Computed values

With r²SCAN+rVV10 shifted to the HSE06 gap, we obtain for BaPb2SnBr8 [P2/m] a refractive index at long wavelengths of 2.11, an electronic permittivity of 4.44, a refractive index at 589 nm of 2.22, a birefringence at long wavelengths of 0.044, a birefringence at 589 nm of 0.045 and a Abbe number of 12. Calculations on Rb2KRhH6 [Fm-3m] with r²SCAN shifted to the HSE06 gap yield a refractive index at long wavelengths of 1.79, an electronic permittivity of 3.22, a refractive index at 589 nm of 1.84, a Abbe number of 27, an onset of direct absorption at 1 per μm of 5.12 eV and a calculated onset above band gap of 0.67 eV.